Simulation summary

1. CsNpTe2 (P63/mmc): r2SCAN+rVV10 avg. Bader charge (Cs) 0.75 e, avg. Bader charge (Np) 1.69 e, avg. Bader charge (Te) -1.22 e
2. Ca5Pd2Bi (I4/mcm): DFT-r2SCAN avg. Bader charge (Ca) 1.28 e, avg. Bader charge (Pd) -2.07 e, avg. Bader charge (Bi) -2.27 e
3. TiW (Pmmn): DFT-r2SCAN avg. Bader charge (Ti) 0.87 e, avg. Bader charge (W) -0.87 e
4. Ba5Ga2 (Ibam): DFT-r2SCAN avg. Bader charge (Ba) 0.87 e, avg. Bader charge (Ga) -2.18 e
5. BaLaPt2Sb2 (P-3m1): r2SCAN+rVV10 avg. Bader charge (Ba) 1.33 e, avg. Bader charge (La) 1.71 e, avg. Bader charge (Pt) -1.19 e, avg. Bader charge (Sb) -0.33 e
6. PbEuBr4 (R-3m): r2SCAN+rVV10 avg. Bader charge (Pb) 1.19 e, avg. Bader charge (Eu) 1.53 e, avg. Bader charge (Br) -0.68 e
7. CaSc3Se4 (Cmmm): DFT-r2SCAN avg. Bader charge (Ca) 1.40 e, avg. Bader charge (Sc) 1.60 e, avg. Bader charge (Se) -1.55 e
8. MgMnPd14 (P4/mmm): DFT-r2SCAN avg. Bader charge (Mg) 1.62 e, avg. Bader charge (Mn) 0.98 e, avg. Bader charge (Pd) -0.19 e
9. C13H13ClN2OS (P-1): r2SCAN+rVV10 avg. Bader charge (C) 0.19 e, avg. Bader charge (H) 0.13 e, avg. Bader charge (O) -1.22 e, avg. Bader charge (N) -1.32 e, avg. Bader charge (S) -0.04 e, avg. Bader charge (Cl) -0.25 e
10. Sc2Pt2Ge3 (Cmcm): DFT-r2SCAN avg. Bader charge (Sc) 1.58 e, avg. Bader charge (Pt) -1.01 e, avg. Bader charge (Ge) -0.38 e
11. Mg4Nb2O9 (P-3c1): DFT-r2SCAN avg. Bader charge (Mg) 1.76 e, avg. Bader charge (Nb) 2.85 e, avg. Bader charge (O) -1.42 e
12. Y2ZrZn6 (P6/mmm): DFT-r2SCAN avg. Bader charge (Y) 1.61 e, avg. Bader charge (Zr) 1.39 e, avg. Bader charge (Zn) -0.77 e
13. Ga2MoO6 (P42/mnm): DFT-r2SCAN avg. Bader charge (Ga) 2.06 e, avg. Bader charge (Mo) 2.94 e, avg. Bader charge (O) -1.18 e
14. Sr2PtAg (P4/mmm): DFT-r2SCAN avg. Bader charge (Sr) 1.32 e, avg. Bader charge (Pt) -1.61 e, avg. Bader charge (Ag) -1.04 e
15. Mn3Ni20P6 (Fm-3m): DFT-r2SCAN avg. Bader charge (Mn) 0.89 e, avg. Bader charge (Ni) -0.01 e, avg. Bader charge (P) -0.42 e
16. Ca8Mg (I4/mmm): DFT-r2SCAN avg. Bader charge (Ca) 0.29 e, avg. Bader charge (Mg) -2.34 e
17. Pu2Br4F (R-3m): r2SCAN+U avg. Bader charge (Pu) 1.85 e, avg. Bader charge (Br) -0.73 e, avg. Bader charge (F) -0.79 e
18. Rb3MoBr6 (P21/c): r2SCAN+U+rVV10 avg. Bader charge (Rb) 0.85 e, avg. Bader charge (Mo) 1.57 e, avg. Bader charge (Br) -0.69 e
19. V2FeSi (Ama2): DFT-r2SCAN avg. Bader charge (V) 0.70 e, avg. Bader charge (Fe) -0.36 e, avg. Bader charge (Si) -1.05 e
20. C18H18CoN4O6 (P-1): r2SCAN+rVV10 avg. Bader charge (N) -1.33 e, avg. Bader charge (H) 0.25 e, avg. Bader charge (Co) 1.43 e, avg. Bader charge (C) 0.39 e, avg. Bader charge (O) -1.26 e
21. Ba3CrN4 (Pnma): DFT-r2SCAN avg. Bader charge (Ba) 1.40 e, avg. Bader charge (Cr) 1.73 e, avg. Bader charge (N) -1.48 e
22. Y3Mg3CuGa2 (P-62m): DFT-r2SCAN avg. Bader charge (Y) 1.51 e, avg. Bader charge (Mg) 1.31 e, avg. Bader charge (Cu) -3.16 e, avg. Bader charge (Ga) -2.65 e
23. AgRhCl4 (C2/m): r2SCAN+rVV10 avg. Bader charge (Ag) 0.61 e, avg. Bader charge (Rh) 1.01 e, avg. Bader charge (Cl) -0.40 e
24. GaI3 (P21/c): r2SCAN+rVV10 avg. Bader charge (Ga) 1.03 e, avg. Bader charge (I) -0.34 e